crystal; symmetry; functional; result
HfNbCS; #156; r2SCAN meta-GGA; "unit cell volume 228.5 Å³; number of atoms in the cell 16"
K2BaCdBiSb; I212121; DFT (PBEsol); "conventional cell volume 933.8 Å³; number of formula units Z 4"
PtAgCu₂; #65; r2SCAN meta-GGA; "cell volume 110.3 Å³; number of formula units Z 2; volume per atom 13.79 Å³"
CSi₇; #25; HSE06 hybrid DFT; "volume of the conventional unit cell (Z = 1) 137.7 Å³; volume per atom 17.21 Å³"
LiInAs; #164; PET-OMat-S (machine-learned potential); conventional cell volume (Z = 2) 141.4 Å³
Sr₂ZrTiO₆; #25; DFT (PBEsol); "volume of the conventional unit cell 131.5 Å³; number of formula units Z 1; volume per atom 13.15 Å³"
COTe; #160; rev-vdW-DF2; volume of the conventional unit cell (hexagonal axes, Z = 3) 243.8 Å³
Rb₃LaU₂Se₆; #12; r²SCAN+rVV10; "volume of the conventional unit cell 782.9 Å³; number of atoms in the cell 24"
HgBe₃S₃Se; #156; WC; "cell volume V (Z = 1) 138.1 Å³; volume per atom 17.26 Å³"
Nb₄HgC₂As; #187; PET-OMAD-S (machine-learned potential); cell volume V (Z = 1) 117.5 Å³
Mg₂Cd₅STe₆; #160; PET-MAD-S 1.6 (machine-learned potential); "unit-cell volume (hexagonal axes) 1394 Å³; number of formula units Z 3; volume per atom 33.19 Å³"
InBi (indium bismuthide); #129; DFT-LDA; "conventional cell volume 113.9 Å³; number of atoms in the cell 4"
Li₁₀Mg₃Zn₇N₁₀; #115; r2SCAN meta-GGA; "volume of the unit cell 292.5 Å³; number of formula units Z 1"
Mg₂Sb₂S₄BrCl; #8; r2SCAN meta-GGA; "unit cell volume 467.2 Å³; number of formula units Z 2; volume per atom 23.36 Å³"
LuNi4Sn; Cmmm; DFT (PBEsol); volume of the unit cell (12 atoms) 173.5 Å³
TiNiAuZn; #216; r2SCAN meta-GGA; "unit cell volume 229.3 Å³; number of formula units Z 4"
Zr₆C₃N₂; #12; DFT (PBEsol); volume of the unit cell (22 atoms) 298.1 Å³
NaNiSn; #62; r2SCAN meta-GGA; "cell volume V 231.4 Å³; number of formula units Z 4"
ZnHgTe₂; #8; r2SCAN meta-GGA; "unit cell volume 763.7 Å³; number of formula units Z 6"
LaSc₄Ga₅; #123; r2SCAN meta-GGA; "volume of the unit cell (Z = 1) 201.5 Å³; volume per atom 20.15 Å³"
WAlO₄; #47; PET-MAD-S 1.6 (machine-learned potential); unit cell volume (Z = 2) 122.7 Å³
Bi6AmO12; R-3; r2SCAN meta-GGA; "conventional cell volume (hexagonal axes) 914.3 Å³; number of formula units Z 3"
HfZrN₂; #123; WC; "cell volume V 46.46 Å³; number of atoms in the cell 4; volume per atom 11.62 Å³"
NbRuPt₂; #123; PET-MAD-S 1.6 (machine-learned potential); "unit cell volume 60.48 Å³; number of atoms in the cell 4"
In₅GaN₆; #157; GFN1-xTB (tight binding); "cell volume V 198.2 Å³; number of formula units Z 1; volume per atom 16.52 Å³"
Ti₂TaAl₃; #65; DFT (PBEsol); "volume of the unit cell 190.9 Å³; number of formula units Z 2"
Al₂NP; #160; MACE-MPA-0 (machine-learned potential); unit-cell volume (hexagonal axes, 12 atoms) 181.9 Å³
Rb₂MgSiO₄; #121; HSE06 hybrid DFT; "unit-cell volume 257.1 Å³; number of atoms in the cell 16; volume per atom 16.07 Å³"
SbAsTa₂O₈; #1; r2SCAN meta-GGA; "volume of the unit cell 159.6 Å³; number of formula units Z 1"
WV₅N₃; #156; HSE06 hybrid DFT; unit-cell volume (9 atoms) 94.53 Å³
fluorite-type lanthanum dihydride; -; DFT (PBE); "cell volume V 181.1 Å³; number of atoms in the cell 12; volume per atom 15.09 Å³"
Na₂AgCd₅; #139; r2SCAN meta-GGA; cell volume V (16 atoms) 350.2 Å³